hexagonal PdSrAs in P6$_{3}$/mmc, (10$\bar{1}$0) surface plane, outermost layer As (out of PdAs), subsurface Pd (out of PdAs) and 2 Sr by r²SCAN -> outer atoms move out from slab middle (As) -0.19 Å
orthorhombic Zr$_{2}$KTe$_{6}$ in Amm2 by r2SCAN+rVV10 -> states at the Fermi level 0.13 per eV per atom
tetragonal GaMnMo$_{2}$N in P4/mmm by r²SCAN -> reflectance (450 nm) 52 %, reflectance (550 nm) 54 %, reflectance (633 nm) 55 %, reflectance (650 nm) 56 %
tetragonal Al$_{2}$BaTe$_{4}$ in P4/nbm, Te-on-Al antisite defect, Wyckoff position 2d (0.75, 0.25, 0.5) by r2SCAN+rVV10 with HSE06 band edges -> transition level above valence band (-1/-2) 1.95 eV, transition level below conduction band (-1/-2) 0.30 eV
orthorhombic Pd$_{3}$CeK$_{2}$S$_{6}$ in Fmmm by r2SCAN+rVV10 -> electrons per atom (filled shells, K 3p) 6.0, band centre from the valence band top (filled shells, K 3p) -13.32 eV, electrons per atom (filled shells, Ce 5d) 2.3, electrons per atom (filled shells, Ce 4f) 1.0, band centre from the valence band top (filled shells, Ce 4f) -0.85 eV, electrons per atom (filled shells, Pd 4d) 8.8
orthorhombic Pd$_{2}$Y$_{3}$Si$_{3}$ in Cmcm by r2SCAN + spin-orbit coupling (remark: The undoped crystal's own electrons and holes change the coefficient by 10 μV/K or more up to 10²¹ per cm³ at 300 K, up to 10²¹ at 600 K and up to 10²¹ at 900 K, and the second set's often at heavier doping and lower temperature too. Those values hang on the overlap, and on giving electrons and holes the same relaxation time. HSE06 gives these bands no gap) -> undoped Seebeck coefficient with scattering by density of states (300 K) -13 μV/K, undoped Seebeck coefficient with scattering by density of states (600 K) -13 μV/K
tetragonal Ga$_{8}$CoY$_{2}$ in P4/mmm by r²SCAN -> resistivity at 300 K (a) 17 μΩ cm, resistivity at 300 K (c) 51 μΩ cm
Ca2Ag3F7 in Cmc21 by r²SCAN -> electron density of states mass 0.70 m_e, effective density of conduction states at 300 K 1.5e+19 per cm³, distance to the next conduction band 1.49 eV, hole mass 8.2 m_e, hole density of states mass 7.6 m_e, effective density of valence states at 300 K 5.2e+20 per cm³